r2SCAN predicts that orthorhombic PdNi (Pmma) has an E_hull of 44 meV/atom, a cohesive energy of 4.35 eV per atom, an electronic DOS g(EF) of 0.87 per eV per atom, a bare Sommerfeld coefficient of 4.10 mJ/(mol K²) and a ρ of 10.53 g/cm³. r²SCAN+rVV10, quasi-harmonic to first order, at constant pressure, with the electrons' part, if any gives tetragonal ZnCs2Te2 (P4_2/mcm) a heat capacity at constant pressure at 300 K (r2SCAN) of 125.5 J/(mol K).